Simulation summary

| compound | symmetry | method | result |
|---|---|---|---|
| RuCoNiSi6 | I4mm, #107 | DFT-r2SCAN | volume of the unit cell (Z = 2) 240.4 Å³ |
| LiNbO3 | Cmcm, #63 | DFT-PBE | volume of the unit cell (Z = 4) 286.1 Å³; volume per atom 14.31 Å³ |
| Ti3GeC | Pnma, #62 | DFT-r2SCAN | volume of the unit cell 275.6 Å³; number of formula units Z 4 |
| GdPd3H | P4mm, #99 | DFT-r2SCAN | volume of the unit cell (Z = 1) 72.20 Å³; volume per atom 14.44 Å³ |
| SiSn | P3m1, #156 | GFN1-xTB (tight binding) | volume of the unit cell 163.4 Å³; number of formula units Z 3 |
| K2SO4 | Pnma, #62 | rVV10 | volume of the unit cell (Z = 4) 429.0 Å³ |
| HgTe | P3_221, #154 | DFT-PBEsol | volume of the unit cell 179.0 Å³; number of formula units Z 3 |
| Ni2CuIn | I-4m2, #119 | DFT-r2SCAN | volume of the unit cell 103.5 Å³; number of atoms in the cell 8 |
| Al2NP | Pmc2_1, #26 | DFT-PBEsol | volume of the unit cell (Z = 2) 117.8 Å³ |
| NbN | Fm-3m, #225 | DFT-PBE | volume of the unit cell (8 atoms) 87.23 Å³; volume per atom 10.90 Å³ |
| Cd3Zn3SeOTe4 | Cm, #8 | MACE-MPA-0 (machine-learned potential) | volume of the unit cell 686.3 Å³; number of atoms in the cell 24 |
| cubic CsSnBr3 | - | DFT-r2SCAN | volume of the unit cell (Z = 1) 199.4 Å³ |
| ZnAlHfN3 | R3m | DFT-r2SCAN | volume of the unit cell (hexagonal axes, Z = 3) 207.4 Å³ |
| Cs12GaGe4NbS18 | Cm, #8 | r2SCAN+rVV10 | volume of the unit cell (72 atoms) 2429 Å³; volume per atom 33.74 Å³ |
| CaGaSnH | P3m1, #156 | TPSS | volume of the unit cell (Z = 1) 81.01 Å³ |
| HgZn2Te3 | Imm2, #44 | AM05 | volume of the unit cell (Z = 2) 376.8 Å³ |
| Li2PdF5 | Cmcm, #63 | DFT-r2SCAN | volume of the unit cell (32 atoms) 400.0 Å³ |
| InAl3N3P | Pm, #6 | SevenNet-l3i5 (machine-learned potential) | volume of the unit cell 110.2 Å³; number of formula units Z 1; volume per atom 13.77 Å³ |
| Rb3Mn2SnF9 | P-3m1, #164 | r2SCAN+U | volume of the unit cell (15 atoms) 253.1 Å³ |
| BiGeTe2 | R-3m | optB86b-vdW | volume of the unit cell (hexagonal axes, 12 atoms) 356.5 Å³ |
| Ca3MgS2O2 | Cmmm, #65 | DFT-r2SCAN | volume of the unit cell (16 atoms) 289.1 Å³; volume per atom 18.07 Å³ |
| Ag8Sn | I4/mmm, #139 | DFT-PBEsol | volume of the unit cell (Z = 2) 311.4 Å³; volume per atom 17.30 Å³ |
| rutile-type MgH2 | - | BEEF-vdW | volume of the unit cell 62.40 Å³; number of formula units Z 2 |
| SrEuBe2Si2 | P-3m1 | DFT-r2SCAN | volume of the unit cell (6 atoms) 124.0 Å³ |